Simulation summary

* Mn7 O12 Y1 (Im3̄): r²SCAN net moment per formula unit 28.0 μB
* Ac1 Lu1 S3 (Pnma): r²SCAN net moment per formula unit 0.00 μB
* Co2 Sn1 Zr1 (P6₃/mmc): r²SCAN net moment per formula unit 0.00 μB
* Ba3 Se5 Si1 (I4/mcm): SCAN net moment per formula unit 0.00 μB
* Ga1 Mo1 O4 (C2/m): r²SCAN net moment per formula unit 0.00 μB
* Cd1 Cu2 S1 Se3 Sn1 (Cm): r²SCAN net moment per formula unit 0.00 μB
* Au1 Ga1 O5 Pd2 (P2₁/m): r²SCAN+rVV10 net moment per formula unit 0.00 μB
* Bi3 La1 O4 Te2 (P1̄): r²SCAN+D4 net moment per formula unit 0.00 μB
* Be15 Hf6 Ni8 (Fm3̄m): PBE net moment per formula unit 0.00 μB
* Ge1 Pr4 Sb1 Te2 (P2/m): r²SCAN+rVV10 (remark: 4f moments left out) net moment per formula unit 0.00 μB
* Co1 Cu3 Pt2 (P3m1): WC (remark: another spin order may be lower) net moment per formula unit 2.01 μB
* Ga4 Sb2 Sn1 Te1 (I4̄): r²SCAN net moment per formula unit 0.00 μB
* Br4 Co1 K1 Na1 (P2₁/m): r²SCAN+U+rVV10 net moment per formula unit 0.00 μB
* Er1 Ni2 O5 Sc1 (P2₁/c): r²SCAN+U (remark: 4f moments left out) net moment per formula unit 0.00 μB
* Chevrel phase LiMo₆Se₈ (R3̄): r²SCAN (remark: the magnetic order is undecided) net moment per formula unit 0.53 μB
* Bi1 Hf1 Mn1 (P4/nmm): r²SCAN net moment per formula unit 0.00 μB
* Se6 Sn2 V1 (C2/m): MS-PBEl (remark: another spin order may be lower) net moment per formula unit 1.12 μB
* Ba3CaFe2O9 (P-3m1): vdW-DF-cx+U (remark: not the ground state) net moment per formula unit 6.03 μB
* millerite (NiS): vdW-DF2 net moment per formula unit 0.00 μB
* H1 Hf2 N1 (P3m1): r²SCAN net moment per formula unit 0.00 μB
* B5 Cr2 Eu1 Si1 (Imm2): PBE net moment per formula unit 0.00 μB
* TaBO4 (Pmmn): HSE06 net moment per formula unit 0.00 μB
* KLi2AlF6 (Imm2): r²SCAN+rVV10 net moment per formula unit 0.00 μB
* B7 Ru5 (P6̄m2): r²SCAN net moment per formula unit 0.00 μB
* Cs3 F4 S2 Sb1 (P1): r²SCAN net moment per formula unit 0.00 μB
* Cs1 Cu1 O1 (Cmcm): r²SCAN net moment per formula unit 0.00 μB
* In1 S3 Sc1 (R3m): r²SCAN+rVV10 net moment per formula unit 0.00 μB
* HfZrVS6 (P3m1): PBEsol (remark: another spin order may be lower) net moment per formula unit 1.00 μB
* Rb4KF5 (I4/m): r²SCAN net moment per formula unit 0.00 μB
* Hf2 N1 Zn2 (P1̄): r²SCAN net moment per formula unit 0.00 μB
* B2 Pr1 Rh3 (P6/mmm): PBEsol (remark: other calculations of this phase find no net moment) net moment per formula unit 1.94 μB
* Al2 Ga6 S9 (P3m1): r²SCAN+rVV10 net moment per formula unit 0.00 μB